{"formula": "CaFeCmHfO₆", "sg": "F4̄3m", "xc": "r2SCAN+U", "unit cell volume [Å³]": 505.2, "number of atoms in the cell": 40}